{"formula": "amorphous Te-Ge-S (34 at.% Ge and 9 at.% S, balance Te)", "xc": "r²SCAN+rVV10", "remark": "a learned potential made the glass", "density [g/cm³]": 5.083, "Young's modulus [GPa]": 20.235, "mean coordination": 2.687, "mean bond length [Å]": 2.607, "formation energy [eV/atom]": 0.017}
{"formula": "sodium hexafluorostannate(IV)", "sg": "P42/mnm, #136", "case": "T/K = 300", "xc": "r2SCAN", "lattice thermal conductivity within one 100 nm grain (a) [W/(m K)]": 1.9, "lattice thermal conductivity within one 100 nm grain (b) [W/(m K)]": 1.9, "lattice thermal conductivity within one 100 nm grain (c) [W/(m K)]": 1.4}
{"formula": "CoRhAs", "sg": "Pnma, #62", "xc": "r2SCAN", "nearest neighbours (Co–As) [Å]": 2.29, "nearest neighbours (Rh–As) [Å]": 2.45}
{"formula": "BiHfIrO6", "sg": "P-31c", "case": "at 300 K", "xc": "r2SCAN", "lattice thermal conductivity within one 100 nm grain (a) [W/(m K)]": 1.8, "lattice thermal conductivity within one 100 nm grain (b) [W/(m K)]": 1.8, "lattice thermal conductivity within one 100 nm grain (c) [W/(m K)]": 1.9}
{"formula": "HgGeTe", "sg": "P3m1, #156", "xc": "r²SCAN+rVV10", "highest phonon frequency [cm-1]": 180, "mean phonon frequency [cm-1]": 83, "Debye temperature of the mean phonon frequency [K]": 160, "widest phonon gap [cm-1]": 0, "zero point energy [meV/atom]": 15.5, "isochoric specific heat at 298 K [J/(g K)]": 0.184}
{"formula": "CuPt2ScO6", "sg": "P-1", "xc": "r2SCAN", "largest atomic moment [μB]": 0.64, "magnetisation [T]": 0.00, "lead of parallel spins over the best other order [meV per magnetic atom]": -19}
{"formula": "Na5Os3O12", "sg": "P31m, #157", "xc": "r2SCAN", "formation energy [eV/atom]": -1.46}
{"formula": "ZrP2S7", "sg": "Fddd", "case": "(111) surface, ending in 2 S over S, P and 2 S", "xc": "r²SCAN+rVV10", "surface energy [J/m2]": 0.25}
{"formula": "benitoite-type BaSi4O9", "case": "V_Ba defect", "xc": "HSE06", "emission width at 300 K (electron capture at charge -1) [eV]": 0.86}
{"formula": "Ag2SiS3", "sg": "P21/c, #14", "case": "hole-type charge carriers", "xc": "HSE06 + spin-orbit coupling", "Seebeck coefficient at 300 K (doping 1e+18 per cm³) [μV/K]": 619, "Seebeck coefficient at 300 K (doping 1e+19 per cm³) [μV/K]": 421, "Seebeck coefficient at 300 K (doping 1e+20 per cm³) [μV/K]": 229, "Seebeck coefficient at 300 K (doping 1e+21 per cm³) [μV/K]": 78}
{"formula": "Ca2Bi2O7", "sg": "Imma", "xc": "r2SCAN", "net magnetic moment [μB/atom]": 0.00}
{"formula": "ilmenite-type TiSnO3", "sg": "R-3", "case": "at 300 K", "xc": "r²SCAN+rVV10", "frequency below which heat is carried (50%) [cm-1]": 44, "frequency below which heat is carried (90%) [cm-1]": 99}
{"formula": "C12H16F4O4", "sg": "P-1, #2", "xc": "r²SCAN+rVV10", "energy above hull [meV/atom]": 214, "cohesive energy [eV/atom]": 4.60, "density [g/cm³]": 1.68}
{"formula": "Ba2Pd4ZnGa3", "sg": "P-4m2, #115", "xc": "r2SCAN", "colour CIELAB (L*)": 83, "colour CIELAB (a*)": -4, "colour CIELAB (b*)": 13, "colour CIELAB (C*)": 13}
{"formula": "C40H26Br2", "sg": "C2, #5", "xc": "r²SCAN+rVV10", "mean electron effective mass [m_e]": 5.30}
{"formula": "2H-tungsten(IV) selenide", "sg": "P63/mmc, #194", "case": "V_W-Nb_W complex", "xc": "r2SCAN", "transition level above valence band (0/-1) [eV]": 0.18, "transition level above valence band (-1/-2) [eV]": 0.68, "transition level above valence band (-2/-3) [eV]": 1.08}